First-principles data

FeNi2Cu (space group R-3m) was studied in r2SCAN meta-GGA, where its unit-cell volume (hexagonal axes, 12 atoms) equals 133.0 Å³.

Within PET-OMat-S (machine-learned potential), BeOsGe (space group I4mm) is found to have a unit-cell volume (6 atoms) of 73.99 Å³ and a volume per atom of 12.33 Å³.